CuAuCl4 in No. 15 was studied in optB86b-vdW, where its volume of the unit cell equals 581.0 Å³ and its number of formula units Z equals 4.

Cu7Zn2Al2 in No. 44 was studied in r²SCAN, where its volume of the unit cell equals 280.7 Å³, its number of formula units Z equals 2 and its volume per atom equals 12.76 Å³.

Eu4N2HBr in R-3m was studied in r²SCAN, where its volume of the unit cell (hexagonal axes, 24 atoms) equals 475.2 Å³.

Within r²SCAN, Tl2Cu2HfS4 in No. 12 is found to have a volume of the unit cell of 379.8 Å³ and a number of atoms in the cell of 18.

Mn6AlSi in No. 200 was studied in GGA-PBE, where its volume of the unit cell (Z = 1) equals 89.76 Å³ and its volume per atom equals 11.22 Å³.

Rh2NbGa in No. 123 was studied in r²SCAN, where its volume of the unit cell equals 58.24 Å³ and its number of atoms in the cell equals 4.

Sr2HgAsSb in No. 36 was studied in GGA-PBEsol, where its volume of the unit cell equals 604.9 Å³ and its number of formula units Z equals 4.

CuWMoAl in No. 216 was studied in LDA, where its volume of the unit cell (16 atoms) equals 224.8 Å³ and its volume per atom equals 14.05 Å³.

Within LDA, InGa2PSbAs in No. 1 is found to have a volume of the unit cell of 148.6 Å³ and a number of atoms in the cell of 6.

AgAl4 in No. 139 was studied in vdW-DF3-opt1, where its volume of the unit cell equals 165.9 Å³, its number of atoms in the cell equals 10 and its volume per atom equals 16.59 Å³.

Within r²SCAN, ordered Mg0.375Zn0.625S0.75Se0.25 in No. 156 is found to have a volume of the unit cell of 343.0 Å³ and a number of atoms in the cell of 16.

Li2Mn3CrO8 in C2/m was studied in r²SCAN+U, where its volume of the unit cell (Z = 2) equals 278.9 Å³.

Within r²SCAN+U, Mn3Ti3O8 in No. 44 is found to have a volume of the unit cell (28 atoms) of 326.5 Å³ and a volume per atom of 11.66 Å³.

ordered Hf0.5Zr0.5TaGe in No. 107 was studied in r²SCAN+SOC, where its volume of the unit cell equals 220.9 Å³ and its number of atoms in the cell equals 12.

Within LDA, polar orthorhombic zirconia is found to have a volume of the unit cell of 132.1 Å³ and a number of formula units Z of 4.

Within GGA-PBE, HfTaNbC3 in I4mm is found to have a volume of the unit cell of 139.7 Å³ and a number of formula units Z of 2.

Within r²SCAN, pyrite-type palladium pernitride in No. 205 is found to have a volume of the unit cell (12 atoms) of 127.2 Å³.

Within HSE06+D3, AgGaSnSe4 in No. 82 is found to have a volume of the unit cell (Z = 2) of 359.9 Å³.

WMo2 in No. 69 was studied in GGA-PBEsol, where its volume of the unit cell (Z = 4) equals 185.2 Å³.

Within HISS+SOC, Ti3ZnN in No. 221 is found to have a volume of the unit cell (Z = 1) of 66.83 Å³ and a volume per atom of 13.37 Å³.

Within AM05, ScInAl2N4 in No. 12 is found to have a volume of the unit cell of 161.1 Å³ and a number of formula units Z of 2.

ScAg5 in No. 189 was studied in r²SCAN+SOC, where its volume of the unit cell equals 107.0 Å³ and its number of formula units Z equals 1.

A15 trivanadium silicide was studied in PBE+rVV10L, where its volume of the unit cell equals 103.2 Å³, its number of formula units Z equals 2 and its volume per atom equals 12.90 Å³.

Within GGA-PBE, CaAg in Cmcm is found to have a volume of the unit cell (Z = 4) of 219.1 Å³.

NH4Br (ammonium bromide) in No. 215 was studied in r²SCAN+rVV10, where its volume of the unit cell equals 63.30 Å³ and its number of atoms in the cell equals 6.

HfZr2SiO8 in I-4 was studied in MACE-MPA-0+D3(BJ) (machine-learned potential), where its volume of the unit cell equals 260.3 Å³ and its number of formula units Z equals 2.

Within PET-OMat (a learned potential that was trained on PBE), at its own relaxed structure and not DFT's, Zr5Sn3 in No. 193 is found to have a volume of the unit cell of 366.1 Å³ and a number of atoms in the cell of 16.

Within HISS, 15R-ZnS in R3m is found to have a volume of the unit cell (hexagonal axes) of 587.5 Å³ and a number of atoms in the cell of 30.

Within PET-OMat-S (machine-learned potential), MgAu3 in No. 59 is found to have a volume of the unit cell of 142.4 Å³, a number of formula units Z of 2 and a volume per atom of 17.80 Å³.

B2NP in P-4m2 was studied in r²SCAN, where its volume of the unit cell equals 68.84 Å³ and its number of formula units Z equals 2.

Within HSE06, HfTiMnNi in No. 99 is found to have a volume of the unit cell of 57.81 Å³, a number of formula units Z of 1 and a volume per atom of 14.45 Å³.

Within GGA-PBEsol, Cu3Sc2AlO6 in No. 12 is found to have a volume of the unit cell (24 atoms) of 280.4 Å³.